Formula, Theory, Gap slope with pressure [meV/GPa], Calculated gap slope with log volume [eV], Calculated least direct gap slope with log volume [eV], Hydrostatic bulk modulus [GPa]
Sr-fresnoite (TiSr2Si2O8), r2SCAN, 25.0, -2.16, -2.16, 86.4